Computed values

| crystal | symmetry | theory | result |
|---|---|---|---|
| MgH₄C₄O₆ | I222 | r2SCAN | volume of the unit cell (Z = 4) 529.2 Å³; volume per atom 8.820 Å³ |
| NaVMoO₆ | Cm | r²SCAN+U | volume of the unit cell 231.5 Å³; number of formula units Z 2; volume per atom 12.86 Å³ |
| C54 TiSi2 | Fddd | PBE | volume of the unit cell (Z = 8) 340.0 Å³ |
| KCdP | P63/mmc | r2SCAN | volume of the unit cell (6 atoms) 165.9 Å³ |
| AgCo₄MnSe₈ | F4̄3m | PBEsol | volume of the unit cell (56 atoms) 1013 Å³; volume per atom 18.10 Å³ |
| Pt6GeSi2 | Cmmm | r2SCAN | volume of the unit cell 571.3 Å³; number of formula units Z 4 |
| Nb₄W₂Mo₃ | I4/mmm | r2SCAN | volume of the unit cell (18 atoms) 299.2 Å³ |
| GeSi₃ | C2/m | PBEsol | volume of the unit cell 330.0 Å³; number of formula units Z 4 |
| tetragonal TlInTe2 | I4/mcm | r²SCAN+rVV10 | volume of the unit cell 527.4 Å³; number of formula units Z 4 |
| YMg5 | P21/m | r2SCAN | volume of the unit cell 290.3 Å³; number of formula units Z 2; volume per atom 24.19 Å³ |
| KBa3Sn3Cl13 | R3 | r2SCAN | volume of the unit cell (hexagonal axes) 1988 Å³; number of formula units Z 3 |
| La2Rh2Au | P2/m | HSE06 | volume of the unit cell 116.2 Å³; number of atoms in the cell 5; volume per atom 23.23 Å³ |
| TaIrGe | I4mm | PBE | volume of the unit cell 93.66 Å³; number of atoms in the cell 6; volume per atom 15.61 Å³ |
| Ca₃Au₂Bi₃ | Cmcm | r²SCAN+rVV10 | volume of the unit cell 877.8 Å³; number of atoms in the cell 32 |
| ZrTi₂Al | P4/mmm | r2SCAN | volume of the unit cell (Z = 1) 73.04 Å³ |
| In2Sb2Te3SSe2 | Pm | rVV10 | volume of the unit cell 332.9 Å³; number of atoms in the cell 10 |
| Ti2MoC2N | Imm2 | MACE-MPA-0 (machine-learned potential) | volume of the unit cell 120.1 Å³; number of formula units Z 2 |
| LiAgSO₄ | I4̄ | B1WC | volume of the unit cell 191.8 Å³; number of formula units Z 2; volume per atom 13.70 Å³ |
| UPtSn | F4̄3m | MACE-MPA-0 (machine-learned potential) | volume of the unit cell (12 atoms) 297.5 Å³ |
| FeNiGa₆ | Pmn2₁ | PBEsol | volume of the unit cell 245.4 Å³; number of formula units Z 2; volume per atom 15.34 Å³ |
| Ba₅SrSO₅ | Cm | r2SCAN | volume of the unit cell 539.9 Å³; number of formula units Z 2 |
| Nb6MoNi5 | Immm | r2SCAN | volume of the unit cell 354.2 Å³; number of atoms in the cell 24 |
| MgTiBr₆ | R3̄ | r²SCAN+rVV10 | volume of the unit cell (hexagonal axes, Z = 3) 635.0 Å³ |
| PbSbO2At | Cmcm | r2SCAN | volume of the unit cell 460.6 Å³; number of formula units Z 4 |
| Ti₃AuAl₂ | P4/mmm | LDA | volume of the unit cell (Z = 1) 92.99 Å³; volume per atom 15.50 Å³ |
| hexagonal close-packed aluminum | - | r²SCAN+D3(BJ) | volume of the unit cell 31.35 Å³; number of atoms in the cell 2 |
| BaSrSnO4 | Cmc21 | r2SCAN | volume of the unit cell 438.8 Å³; number of formula units Z 4 |
| forsterite (magnesium orthosilicate) | Pnma | PBE0 | volume of the unit cell (28 atoms) 289.5 Å³; volume per atom 10.34 Å³ |
| Ca₂CdZnSe₄ | R3m | HSE06 | volume of the unit cell (hexagonal axes, 24 atoms) 734.6 Å³ |
| ordered In₀.₇₅Al₀.₂₅N | Pm | GFN1-xTB (tight binding) | volume of the unit cell (8 atoms) 128.4 Å³ |
| Mn₆FeZnN₂ | P4/mmm | r2SCAN | volume of the unit cell 121.5 Å³; number of atoms in the cell 10 |
| Cd2ZnS3 | P63mc | Stillinger-Weber (force field) | volume of the unit cell 275.9 Å³; number of formula units Z 2 |